Simulation summary

Within PBE+U, Ag2Co3TaO8 (C2/m) is found to have a magnetic moment of 0.00 μB/formula unit.

Mo3Mn3C (Fd-3m) was studied in r2SCAN meta-GGA, where its magnetic moment equals 2.89 μB/formula unit.

Y2Cr2Ge2C (C2/m) was studied in r2SCAN meta-GGA, where its magnetic moment equals 0.00 μB/formula unit.

RhTe (R-3m) was studied in r2SCAN meta-GGA, where its magnetic moment equals 0.00 μB/formula unit.

Cu2Ge2Te3 (P2_1) was studied in r2SCAN+rVV10, where its magnetic moment equals 0.00 μB/formula unit.

Within r2SCAN+rVV10, Au3AsSe3 (R3c) is found to have a magnetic moment of 0.00 μB/formula unit.

CaTm2O4 (Pnma) was studied in HSE06 hybrid DFT (remark: 4f moments left out), where its magnetic moment equals 0.00 μB/formula unit.

Within r2SCAN meta-GGA, Ce2Pt2In (P4/mbm) is found to have a magnetic moment of 0.00 μB/formula unit.

Within DFT (PBEsol), BaYFe2O5 (P4/mmm) (remark: other calculations of this phase find no net moment) is found to have a magnetic moment of 6.92 μB/formula unit.

Within r2SCAN meta-GGA, Sr2SnO3 (P2_1/c) is found to have a magnetic moment of 0.00 μB/formula unit.

Sr2FeBiO6 (P4/mmm) was studied in HSEsol (remark: another spin order may be lower), where its magnetic moment equals 4.75 μB/formula unit.

Within r2SCAN+rVV10, Co20TaSe42 (P-3) is found to have a magnetic moment of 0.00 μB/formula unit.

Within DFT (PBEsol), RuCoNi3Ag3 (P1) (remark: another spin order may be lower) is found to have a magnetic moment of 3.71 μB/formula unit.

pyrite-type PtSb2 (Pa-3) was studied in r2SCAN meta-GGA, where its magnetic moment equals 0.00 μB/formula unit.

Within r2SCAN+U+rVV10, CsBiVCl6 (P312) is found to have a magnetic moment of 3.00 μB/formula unit.

ilmenite TiCoO3 was studied in rSCAN (remark: other calculations of this phase find no net moment), where its magnetic moment equals 3.0 μB/formula unit.